According to r2SCAN, CaLa3In4 [P4/mmm, No. 123] has an energy above hull of 21 meV/atom, a cohesive energy of 3.55 eV/atom, a states at Fermi level of 0.66 per eV per atom, an unenhanced Sommerfeld coefficient of 12.48 mJ/(mol K²) and a density of 6.29 g/cm³.

At the r2SCAN level, Ca5Ni15B4 [P63/mmc, No. 194] shows an energy above hull of 0.0 meV/atom, a cohesive energy of 4.67 eV/atom, a states at Fermi level of 0.38 per eV per atom, an unenhanced Sommerfeld coefficient of 21.6 mJ/(mol K²) and a density of 6.13 g/cm³.

According to r2SCAN, Na3CeTi2Se6 [C2/m, No. 12] has an energy above hull of 38 meV/atom, a cohesive energy of 4.20 eV/atom, a states at Fermi level of 0.27 per eV per atom, an unenhanced Sommerfeld coefficient of 7.7 mJ/(mol K²) and a density of 4.54 g/cm³.

At the r2SCAN level, MgCu4Zn2 [I4/mmm, No. 139] shows an energy above hull of 83 meV/atom, a cohesive energy of 2.94 eV/atom, a states at Fermi level of 0.31 per eV per atom, an unenhanced Sommerfeld coefficient of 5.04 mJ/(mol K²) and a density of 7.19 g/cm³.

According to r2SCAN, SrCrCuAs2 [I-4m2] has an energy above hull of 55 meV/atom, a cohesive energy of 3.66 eV/atom, a states at Fermi level of 0.38 per eV per atom, an unenhanced Sommerfeld coefficient of 4.50 mJ/(mol K²) and a density of 5.71 g/cm³.

At the r2SCAN level, HfSi2 [P6222, No. 180] shows an energy above hull of 112 meV/atom, a cohesive energy of 5.69 eV/atom, a states at Fermi level of 0.33 per eV per atom, an unenhanced Sommerfeld coefficient of 2.34 mJ/(mol K²), a density of 8.11 g/cm³ and a formation energy with spin-orbit coupling of -0.461 eV/atom. Measurements on HfSi2 (Cmcm) find a density of 7.98 g/cm³ (theoretical density).

According to r2SCAN, AlTa6C3S6 [C2/m, No. 12] has an energy above hull of 23 meV/atom, a cohesive energy of 6.77 eV/atom, a states at Fermi level of 0.25 per eV per atom, an unenhanced Sommerfeld coefficient of 9.3 mJ/(mol K²), a density of 9.13 g/cm³ and a formation energy with spin-orbit coupling of -1.024 eV/atom.

At the r2SCAN level, Ti10BSb6 [P-31m, No. 162] shows an energy above hull of 0.0 meV/atom, a cohesive energy of 4.65 eV/atom, a states at Fermi level of 0.67 per eV per atom, an unenhanced Sommerfeld coefficient of 26.9 mJ/(mol K²), a density of 6.73 g/cm³ and a formation energy with spin-orbit coupling of -0.629 eV/atom.

At the r2SCAN level, La2Pd3AuZn4 [P-4m2, No. 115] shows an energy above hull of 44 meV/atom, a cohesive energy of 3.60 eV/atom, a states at Fermi level of 0.55 per eV per atom, an unenhanced Sommerfeld coefficient of 12.9 mJ/(mol K²), a density of 8.90 g/cm³ and a formation energy with spin-orbit coupling of -0.653 eV/atom.

According to r2SCAN, ScGa2Al3 [C2/c, No. 15] has an energy above hull of 71 meV/atom, a cohesive energy of 3.68 eV/atom, a states at Fermi level of 0.38 per eV per atom, an unenhanced Sommerfeld coefficient of 5.34 mJ/(mol K²) and a density of 4.33 g/cm³.

According to r2SCAN, Ti3In2Ga [Cmmm] has an energy above hull of 47 meV/atom, a cohesive energy of 3.94 eV/atom, a states at Fermi level of 0.52 per eV per atom, an unenhanced Sommerfeld coefficient of 7.44 mJ/(mol K²) and a density of 6.85 g/cm³.

At the r2SCAN+rVV10 level, Ta7S12 [C2/m] shows an energy above hull of 17 meV/atom, a cohesive energy of 6.26 eV/atom, a states at Fermi level of 0.39 per eV per atom, an unenhanced Sommerfeld coefficient of 17.3 mJ/(mol K²), a density of 7.78 g/cm³ and a formation energy with spin-orbit coupling of -1.239 eV/atom.